Simulation summary

ScBe2C2 in P-3m1, spin-orbit: if heavy | phonons alone in r²SCAN, at 300 K | ρ_ph(300 K) from r2SCAN with any SOC correction 11.32 micro-ohm cm | electron MFP at 300 K (r²SCAN, incl. SOC correction if any) 9.7 nm